Calculated properties

Crystal  Symmetry  Method  Remark  Alloy formation enthalpy from the P-1 parent compounds Ba2Se3 and Ba2S3 [meV atom⁻¹]
Ba2Se2S  #2  AM05  doubtful: it includes the strain energy of another functional's geometry  30.72